Simulation summary

When Ti3VSe6 in R-3 is calculated with r²SCAN, the heat of formation is -1.30 eV/atom.

We ran HSE on Ca2Rh2ZnSn3 in Cm and found that its calculated bandgap energy is 0.00 eV.

We ran r²SCAN on rutile NbO2 in P42/mnm and found that its width of the photon-energy range with hyperbolic dispersion is 1.36 eV and its mean ε2 over 800–2500 nm (interband only, no Drude term) is 2.1.

When Ca3Au2Sn4 in C2/m is calculated with r²SCAN, the intraband plasma frequency is 3.66 eV, the root-mean-square Fermi velocity is 6.04 ×10⁵ m/s, the ρ_0 × λ is 23.7 ×10⁻¹⁶ Ω m², the lowest Drude plasma frequency is 2.91 eV, the ω_p,max is 4.03 eV and the ρλ product along the best axis is 19.9 ×10⁻¹⁶ Ω m².

When Cs5AuBi2 in R-3m is calculated with r²SCAN+rVV10, the E_hull is 0.0 meV/atom, the E_coh is 2.16 eV/atom, the volumetric mass density is 5.77 g/cm3 and the SOC-corrected formation energy is -0.543 eV/atom.

We ran r²SCAN on the (110) facet of NpB4 (neptunium tetraboride) in P4/mbm (top layer B, then 2 B) and found that its electron work function is 4.70 eV.

We ran r²SCAN with HSE06 band edges on the O_P defect in CoP3 (cobalt triphosphide) in Im-3 (in the growth environment that most promotes this defect) and found that its E_form (E_F at midgap) is 2.00 eV.

When a (001)-oriented LaNiRhSbP surface in P4/nmm (top layer half a plane of Sb, then 2 Ni and, on the other side, top layer half a plane of Sb, then La) is calculated with r²SCAN, the surface energy averaged over both terminations is 1.42 J/m^2 and the isotropic part of the mean tensile surface stress is -0.4 N/m.

We ran GGA-PBEsol on Al6PAs4Sb in Pmm2 and found that its bulk elastic modulus is 71 GPa.

We ran LDA on VZrS2Se2 in P-3m1 (remark: doubtful: the average over energy may be far from the value at the Fermi level itself, and can even change the other way) and found that its average DOS within approximately ±0.2 eV of the Fermi level is 0.392 states/eV per atom and its spin polarization near the Fermi level is 27.67 %.

We ran r²SCAN+rVV10 on Y6BiSb5 in C2/m and found that its L* (CIELAB colour) is 69, its CIELAB a* (+ red, − green) is 0.00, its b* is 1 and its colour coordinate C* (CIELAB) is 1.

When CdZnPb2As4 in I-4 is calculated with GGA-PBEsol, the average DOS within approximately ±0.2 eV of the Fermi level is 0.085 states/eV per atom.

When Zr3Fe2In3 in P-62m is calculated with r²SCAN + SOC, the spin magnetization μ₀M is 0.18 T.

We ran r²SCAN on YAu7Al5 in Imm2 and found that its C_abs/V of a small sphere in water (400–700 nm) is 15 μm²/μm³ and its C_abs/V of a small sphere in water (700–1350 nm) is 3.4 μm²/μm³.

We ran r²SCAN on CsKCd2As2 in P4mm (remark: without LO-TO splitting) and found that its highest-frequency Γ mode without LO–TO splitting is 173 cm⁻¹.

When CH3F in P2_1/c (under 4 GPa pressure) is calculated with HSE06+D3(BJ) (remark: doubtful: the cells may differ in a second way, such as a distortion that only some of them made, so their differences needn't come from the stated change), the calculated smallest direct gap is 8.999 eV and the direction-averaged hole mass m_h (harmonic mean) is 2.067 m_e.